Calculated properties

Task: estimate the HSE06 hybrid DFT result for CuNi3 (R-3m, #166).
Answer: net magnetic moment 0.66 μB/atom

Task: estimate the r2SCAN+U result for NiB2S4O16 (C2/c, #15).
Answer: net magnetic moment 0.09 μB/atom